DFT results

RhPtNi$_2$ (space group P4mm)
functional: PBEsol+SOC
remark: another spin order may be lower
total spin moment: 1.39 μB/formula unit

Cs$_6$Fe$_2$O$_5$ (space group Cm)
functional: r2SCAN+rVV10
total spin moment: 0.00 μB/formula unit

In$_3$Co$_3$V$_2$O$_{14}$ (space group Cm)
functional: r2SCAN
remark: another spin order may be lower
total spin moment: 4.00 μB/formula unit

Ti$_2$Sn (space group P6$_3$/mmc)
functional: r2SCAN+rVV10
remark: the magnetic order is undecided
total spin moment: 0.0 μB/formula unit

AgGa$_{16}$Sn$_7$O$_{32}$ (space group Cm)
functional: r2SCAN
remark: the magnetic order is undecided
total spin moment: 1.00 μB/formula unit

BaSrGe (space group Pnma)
functional: r2SCAN
total spin moment: 0.00 μB/formula unit

BaCuScSe3 (space group P21/m)
functional: HSEsol
total spin moment: 0.00 μB/formula unit

SrAs4 (space group P41212)
functional: r2SCAN
total spin moment: 0.00 μB/formula unit

LiCa$_2$Zn (space group Fm$\bar{3}$m)
functional: r2SCAN
total spin moment: 0.00 μB/formula unit

CaCoOSe (space group P6$_3$mc)
functional: r2SCAN+rVV10
total spin moment: 0.00 μB/formula unit

sulvanite-type Cu$_3$TaS$_4$ (space group P$\bar{4}$3m)
functional: r2SCAN
total spin moment: 0.00 μB/formula unit

Y3Fe7Os2 (space group R-3m)
functional: r2SCAN
total spin moment: 0.00 μB/formula unit

BaCu$_2$ (space group P$\bar{3}$m1)
functional: r2SCAN
total spin moment: 0.00 μB/formula unit

RaSrDy$_4$O$_8$ (space group Pmc2$_1$)
functional: PBE0
remark: 4f moments left out
total spin moment: 0.00 μB/formula unit

Sr$_{16}$Bi$_8$Sc$_6$InIrO$_{48}$ (space group P$\bar{1}$)
functional: r2SCANh
total spin moment: 0.00 μB/formula unit

K$_2$MnI$_5$Br (space group I4mm)
functional: HSE06
remark: another spin order may be lower
total spin moment: 3.00 μB/formula unit